crystal  symmetry  case  method  remark  result
Sb$_4$Te$_2$Se  R$\bar{3}$m, No. 166  -  r²SCAN+rVV10  -  density 6.28 g/cm³; energy above competing phases 4 meV/atom; cohesive energy 2.83 eV/atom; states at Fermi level 0.04 per eV per atom
TbAsO4  I41/amd  -  DFT (r2SCAN)  -  elastic constant (C11) 260 GPa; elastic constant (C12) 42.3 GPa; elastic constant (C13) 96.1 GPa; elastic constant (C33) 330 GPa; elastic constant (C44) 64.3 GPa; elastic constant (C66) 19.0 GPa
tetragonal tin monoxide (001) on top of tetragonal bismuth oxyfluoride (001)  -  -  r²SCAN+rVV10 with HSE06 band edges  -  valence offset (film less substrate) 2.83 eV
Ca$_3$SbO$_6$  C2/m, No. 12  -  DFT (r2SCAN)  -  states at the Fermi level 0.16 per eV per atom
W$_2$Sr$_3$O$_9$  C2/c, No. 15  electron transport  r²SCAN+SOC  -  Seebeck coefficient at 900 K (doping 1e+18 per cm³) -719 μV/K; Seebeck coefficient at 900 K (doping 1e+19 per cm³) -521 μV/K; Seebeck coefficient at 900 K (doping 1e+20 per cm³) -327 μV/K; Seebeck coefficient at 900 K (doping 1e+21 per cm³) -161 μV/K
Bi$_2$Te$_2$SeS  P$\bar{1}$, No. 2  in the unit cell of Sb$_2$Te$_2$SeS  rev-vdW-DF2  -  density of states within about 0.4 eV of the Fermi level 0.494 states/eV per atom
goethite (FeO$_2$H)  -  T/K = 600  r²SCAN+U  -  lattice thermal conductivity 6.3 W/(m K); isotopically pure lattice thermal conductivity 6.3 W/(m K); lattice thermal conductivity in 100 nm grains 4.8 W/(m K); lattice thermal diffusivity 1.6 mm²/s; isochoric heat capacity 3.87 MJ/(m³ K)
(10$\bar{1}$)-oriented X2 phase Y$_2$SiO$_5$ surface  -  top layer O, then O and Y, from the bulk band edges  DFT (r2SCAN)  -  surface electron affinity 1.9 eV
Au$_2$PtNi  R3m, No. 160  -  DFT (r2SCAN)  -  net moment 0.0 μB/atom
InGeSbO$_6$  P4$_2$nm, No. 102  T/K = 300  DFT (r2SCAN)  -  median free path (heat carriers) 62 nm; median speed (heat carriers) 3.7 km/s; median lifetime (heat carriers) 15 ps
PbAg$_2$S$_3$  Cmc2$_1$, No. 36  -  DFT-PBEsol  -  volume 25 Å³/atom
MgBi$_2$Se$_4$  R$\bar{3}$m, No. 166  -  r²SCAN+SOC  The undoped crystal's own electrons and holes change the coefficient by 10 μV/K or more up to 10¹⁸ per cm³ at 600 K and up to 10¹⁹ at 900 K, and the second set's often at heavier doping and lower temperature too. Those values, of which some even have their sign reversed, hang on the gap, and on giving electrons and holes the same relaxation time. r2SCAN usually makes a gap too narrow. HSE06 gives these bands a gap of 0.51 eV  undoped conductivity over relaxation time (a, 300 K) 0.00055 ×10¹⁸ per Ω m s; undoped conductivity over relaxation time (a, 600 K) 0.065 ×10¹⁸ per Ω m s; undoped conductivity over relaxation time (a, 900 K) 0.41 ×10¹⁸ per Ω m s; undoped conductivity over relaxation time (c, 300 K) 0.00028 ×10¹⁸ per Ω m s; undoped conductivity over relaxation time (c, 600 K) 0.027 ×10¹⁸ per Ω m s; undoped conductivity over relaxation time (c, 900 K) 0.14 ×10¹⁸ per Ω m s
CoS$_2$O$_8$  C2/m, No. 12  -  r²SCAN+SOC  -  magnetic anisotropy constant 0.20 MJ/m³; magnetic anisotropy energy 0.17 meV per magnetic atom
CaTlNaCl$_4$  Imma, No. 74  -  r²SCAN shifted to the HSE06 gap+SOC  -  refractive index at long wavelengths 1.75; electronic permittivity 3.07; refractive index at 589 nm 1.79; birefringence at long wavelengths 0.018; birefringence at 589 nm 0.022; Abbe number 27
AgAuGa2Se4  Ama2  -  DFT-PBEsol  -  density of states within about 0.4 eV of the Fermi level 0.203 states/eV per atom; energy relative to the I-4 order 55.70 meV/atom
beta-PbO  Pbcm  interstitial Pb  hybrid DFT (HSE06)  further charges may be stable  transition level above valence band (+4/+3) 0.47 eV; transition level below conduction band (+4/+3) 2.49 eV; transition level above valence band (+3/+2) 0.56 eV; transition level below conduction band (+3/+2) 2.40 eV; transition level above valence band (+2/+1) 2.10 eV; transition level below conduction band (+2/+1) 0.85 eV